Calculated properties

[HSE] Ca2Mg2Si3Ge3 (Pm): calculated band gap = 0.0 eV
[GGA-PBEsol] ordered Sn₀.₅Ge₀.₀₆₂₅Si₀.₄₃₇₅ (P4̄) (remark: doubtful: the gap is so narrow that the bands may be crossed or inverted): calculated band gap = 0.0 eV
[HSE] Ag₂Pt₅Zr (I4/mmm): calculated band gap = 0.0 eV
[HSE] CrLiO₇P₂ (P2₁): calculated band gap = 4.7 eV
[an optimally tuned hybrid with spin-orbit coupling] monazite-type O₄SeSr, structure relaxed at the r²SCAN level: calculated band gap = 7.6 eV
[HSE] BBeCN₃ (P1): calculated band gap = 3.3 eV
[HSE] Ca3MgGa6O12(O2) (Cm): calculated band gap = 4.2 eV
[HSE] delta′-NTi₂, (1 0 1)-oriented surface, film thickness 11.2 Å: calculated band gap = 0.0 eV
[HSE] AlCrGaInO₆ (R3), 120° spiral magnetic order: calculated band gap = 4.0 eV
[PBEsol+SOC] RhNi2Sn (P4/mmm): calculated band gap = 0.0 eV
[DD-RSH-CAM with spin-orbit coupling] CaO₃Te (P2₁): calculated band gap = 6.0 eV
[HSE] SrIBr2 (C2/m): calculated band gap = 2.7 eV
[HSE] CaInNSr (Cmcm): calculated band gap = 0.0 eV
[r²SCAN] Mn6GeSi (P4/mmm): calculated band gap = 0.0 eV
[HSE] CoLiO₉P₃ (P2₁2₁2₁): calculated band gap = 4.9 eV
[HSEsol] Bi2Sb4SeTe8 (C2/m), sheet, 1 layer: calculated band gap = 1.0 eV